Simulation summary

Ta2In3O6 in P63/mcm by r²SCAN+rVV10 -> contrast of the reflectance between polarisations at 633 nm 60 points
Li16Cu5Ge5Te3 in R3m, wavelength: 633, thickness: 10 by r2SCAN -> contrast of the reflectance between polarisations at 633 nm 12 points, redness a* less yellowness b* 49